Computed values

KAgScCl$_5$ [C2/c] by r²SCAN+rVV10 → hole effective mass at 13° from [101] 4.2 mₑ, hole mass along the b-axis 4.9 mₑ, hole effective mass at 4° from [10$\bar{1}$] 5.6 mₑ
Ba$_3$Sc$_2$HfO$_9$ [P$\bar{3}$m1] by r²SCAN → calculated E$_g$ (with SOC) 0.00 eV